Calculated properties

caesium calcium hydride (Pm-3m, No. 221)
functional: LDA
cell volume: 89.23 Å³
number of formula units Z: 1

Al₄N₃P (Amm2, No. 38)
functional: PET-OMat-S (machine-learned potential)
cell volume (Z = 2): 205.9 Å³

Ba₃Ga(BO₃)₃ (R-3, No. 148)
functional: r2SCAN
cell volume (hexagonal axes): 1260 Å³
number of formula units Z: 6
volume per atom: 13.13 Å³

MoFeGe₃ (P-4c2, No. 116)
functional: r2SCAN
cell volume (Z = 4): 316.4 Å³
volume per atom: 15.82 Å³

Co2PdPt3 (P4/mmm)
functional: r2SCAN
cell volume: 83.52 Å³
number of atoms in the cell: 6

Cd₂ReC₂ (Imm2, No. 44)
functional: PBEsol
cell volume: 182.5 Å³
number of atoms in the cell: 10

InGaTe₂I₂ (P1, No. 1)
functional: rVV10
cell volume: 225.6 Å³
number of formula units Z: 1

AgNiSn (P4/nmm, No. 129)
functional: MACE-MPA-0 (machine-learned potential)
cell volume: 108.2 Å³
number of formula units Z: 2

Pt₂AgGa₂ (P-3m1, No. 164)
functional: HISS
cell volume: 85.33 Å³
number of atoms in the cell: 5

Mg₃Cd (Pm-3m, No. 221)
functional: CHGNet 0.3.0 (machine-learned potential)
cell volume: 88.16 Å³
number of formula units Z: 1

BeSi2Sb2 (R-3m)
functional: r2SCAN+rVV10
cell volume (hexagonal axes): 327.6 Å³
number of formula units Z: 3

Ba₁₂Au₅O₂ (C2/m, No. 12)
functional: r2SCAN
cell volume: 1547 Å³
number of formula units Z: 2
volume per atom: 40.70 Å³